Simulation summary

| compound | space group | case | experiment | functional | remark | result |
|---|---|---|---|---|---|---|
| rhombohedral LiNCO | R3m, No. 160 | - | - | WC | - | calculated energy gap 4.72 eV |
| orthorhombic WRh₂Pd | Pmmn, No. 59 | - | - | DFT-r2SCAN | metallic, and in good metals electrons carry most of the heat | Pugh's ratio B/G 2.63; longitudinal sound velocity 5.49 km s⁻¹; speed of sound (transverse waves) 2.76 km s⁻¹; average sound velocity 3.09 km s⁻¹; Debye temperature (ΘD) 379 K; lower limit of lattice thermal conductivity 1.0 W/m-K |
| cubic Sc₄Rh₇Sb₆ | Im3̄m, No. 229 | - | - | DFT-r2SCAN | - | electric field gradient Vzz at Sc 5.92 ×10²¹ V/m²; asymmetry parameter η of the Sc EFG tensor 0.00; magnitude of the Sc quadrupole coupling constant 31.5 MHz; frequency of the uppermost Sc NQR line 6.75 MHz; electric field gradient Vzz at Sb 5.96 ×10²¹ V/m²; asymmetry parameter η of the Sb EFG tensor 0.00 |
| 2H delafossite copper(I) aluminate | - | Mg_Cu | - | DFT-HSE06 | - | (0/+1) defect level above the top of the valence band 2.52 eV; donor ionization energy (0/+1) 0.97 eV; acceptor ionization energy (−1/0) 3.24 eV; (−1/0) defect level below the bottom of the conduction band 0.25 eV |
| 6H-cesium manganese trifluoride | - | - | - | r²SCAN+U | - | net spin moment 0.00 μ_B/atom |
| monoclinic Zr₂Ta₃Si₄ | P2₁/c, No. 14 | - | - | DFT-r2SCAN | - | C46 -2.7 GPa |
| tetragonal LaYIr₂P₂O₂ | P4mm, No. 99 | - | - | DFT-r2SCAN | metallic, and in good metals electrons carry most of the heat | Pugh's ratio B/G 2.13; longitudinal sound velocity 4.83 km s⁻¹; speed of sound (transverse waves) 2.60 km s⁻¹; average sound velocity 2.90 km s⁻¹; Debye temperature (ΘD) 339 K; lower limit of lattice thermal conductivity 0.86 W/m-K |
| hexagonal LaMg₁₅ | P6̄m2, No. 187 | - | - | DFT-r2SCAN | - | C11 48.1 GPa; C12 39.7 GPa; C13 18.6 GPa; C33 79.9 GPa; C44 21.7 GPa |
| Sb₂Se₃(101)/ZnAs₂(100) | - | - | - | r²SCAN+rVV10 with HSE06 band edges | - | VBO (Sb₂Se₃ relative to ZnAs₂) -0.90 eV; CBO (Sb₂Se₃ relative to ZnAs₂) -0.44 eV |
| hexagonal zinc(II) sulfide | P6₃mc, No. 186 | T/K = 600 | - | DFT-r2SCAN | - | κL 11 W/m-K; κ_lat without phonon-isotope scattering 12 W/m-K; phonon thermal conductivity for a grain size of 100 nm 5.7 W/m-K; lattice contribution to the thermal diffusivity 5.5 mm²/s; constant-volume heat capacity 2.06 MJ/(m³ K); anharmonic phonon linewidth as a percentage of phonon frequency (weighted by heat capacity) 4.0 |
| Lu2O3 | Ia-3 | - | electronic permittivity 4 | r²SCANh | - | ε∞ 3.70; lowest Γ-point optical vibrational wavenumber 84 cm⁻¹; highest Γ-point phonon frequency including LO–TO splitting 624 cm⁻¹ |
| monoclinic Ta₄Nb₄Mo₃ | C2/m, No. 12 | - | - | DFT-r2SCAN | - | unscreened Drude plasma energy 5.89 eV; lowest principal unscreened plasma frequency 5.65 eV; energy of the lowest-lying plasmon 14.23 eV; Q_LSP (−ε′/ε″) at 633 nm 0.12; fraction of incident sunlight absorbed by an opaque specimen 32 %; visible transmittance T_vis at a film thickness of 10 nm 19 % |